formula  space group  case  functional  lowest PBEsol frequency among zone-center optical phonons and cell-doubling modes [cm-1]
CsBi2CuS4  Cmcm  element: Cu  GGA-PBEsol  16